We ran Meep, on r2SCAN+rVV10 with the gap of G0W0 from r2SCAN on Ca$_{3}$PbTe$_{4}$ (calcium lead telluride) (Pm$\bar{3}$m) (gap: G0W0, wavelength: 248, period: 100, width: 30, height: 150) and found that its extinction ratio of the wire-grid polariser at a wavelength of 248 nm is 44.7 dB and its TM transmittance of the wire-grid polarizer at 248 nm is 41 %.